First-principles data

At the DFT (r2SCAN) level, amorphous Zn-Sn-Ga-O (cation ratio Zn:Sn:Ga = 64:26:10) (remark: a learned potential made the glass) shows an ε(0) of 14.956.
According to DFT (r2SCAN), amorphous Hf-doped Al2O3 (19 cation % Hf) (remark: a learned potential made the glass) has an ε(0) of 10.072.
According to DFT (r2SCAN), amorphous La32Zr29Mg21Hf18 oxide (remark: a learned potential made the glass) has an ε(0) of 21.4.
At the DFT (r2SCAN) level, amorphous Ti65Al35 oxide (remark: a learned potential made the glass) shows an ε(0) of 19.857.
According to DFT (r2SCAN), amorphous Ge21Te45S34 (remark: a learned potential made the glass) has an ε(0) of 18.214.
At the DFT (r2SCAN) level, amorphous Si73La15Ba12 oxide (remark: a learned potential made the glass) shows an ε(0) of 8.255.
At the DFT (r2SCAN) level, amorphous germanium-silicon-tellurium (34 at.% Ge, 30 at.% Si and 36 at.% Te) (remark: a learned potential made the glass) shows an ε(0) of 19.624.
According to DFT (r2SCAN), amorphous In60Al40 oxide (remark: a learned potential made the glass) has an ε(0) of 12.6.
According to DFT (r2SCAN), amorphous In51Sn24Si14Ga11 oxide (remark: a learned potential made the glass) has an ε(0) of 14.103.